Simulation summary

Formula  Functional  Remark  Film k-value (static, out-of-plane)
AlN(101̄0) on δ-NbN(100)  r2SCAN+rVV10  this method missed its lab check  7.88
monoclinic Al₂O₃(100) on WN(101̄0)  r2SCAN+rVV10  this method missed its lab check  8.11